With PET-OMat-S (machine-learned potential), we obtain for Zr<sub>2</sub>NbCr<sub>3</sub>N<sub>6</sub> (space group #156) a cell volume of 123.0 Å³ and a number of atoms in the cell of 12.
With PBE, we obtain for HfTeH2 (space group P4/mmm) a volume of the unit cell (Z = 1) of 84.07 Å³.
Calculations on brannerite-type V<sub>2</sub>ZnO<sub>6</sub> (space group #12) with LDA yield a volume of the unit cell (Z = 2) of 186.3 Å³.
Calculations on RbLaIn2Br6 (space group R3) with r²SCAN yield a unit cell volume (hexagonal axes) of 1243 Å³ and a number of atoms in the cell of 30.
Calculations on Th3SnN (space group Pm-3m) with r²SCAN yield a volume of the conventional unit cell of 124.4 Å³ and a number of formula units Z of 1.
With r²SCAN, we obtain for In<sub>6</sub>Ni<sub>4</sub>Sr (space group #121) a volume of the unit cell (Z = 2) of 432.7 Å³ and a volume per atom of 19.67 Å³.
Calculations on NaPbVO4 (space group P-1) with r²SCAN yield a unit cell volume (28 atoms) of 408.8 Å³ and a volume per atom of 14.60 Å³.
Calculations on Mg<sub>5</sub>Se<sub>4</sub>S (space group #36) with HSE06 yield a unit cell volume of 1022 Å³ and a number of formula units Z of 4.